First-principles data

Ag$_4$Al (Immm)
functional: PBEsol
conventional cell volume: 163.1 Å³
number of atoms in the cell: 10

Al$_3$As$_5$GaIn (Imm2)
functional: r²SCAN+SOC
conventional cell volume: 477.6 Å³
number of atoms in the cell: 20